AlB in P3̄m1 | r2SCAN | volume of the unit cell 252.5 Å³ | number of formula units Z 12
CoCu₄Al₂ in I4mm | EAM (force field) | cell volume V (Z = 2) 185.4 Å³ | volume per atom 13.24 Å³
Cu4HfTe4 in I-42m | r2SCAN | unit cell volume (Z = 2) 443.9 Å³
K₂Pd₆Sb in C2/m | r2SCAN | volume of the conventional unit cell (18 atoms) 360.9 Å³ | volume per atom 20.05 Å³
CuAu-ordered AlGaN₂ | PBE | unit cell volume (4 atoms) 45.03 Å³
zircon-type ScAsO4 in I41/amd | r2SCAN | unit cell volume (Z = 4) 276.7 Å³
HfZrSe4 in P-4m2 | RPBE | cell volume V 148.1 Å³ | number of atoms in the cell 6 | volume per atom 24.69 Å³
Zr3C2 in C2/m | r2SCAN | unit-cell volume (20 atoms) 314.0 Å³